Calculated properties

## cubic ThRhSb in F-43m, cubic, (110) face, top layer ThRhSb, then ThRhSb, from the bulk band edges
HSE06 results
surface electron affinity: 2.71 eV

## monoclinic RbCuCl3 in C2/c, monoclinic, (100) face, top layer RbCl, then Cl, from the bulk band edges
HSE06 results
surface electron affinity: 4.01 eV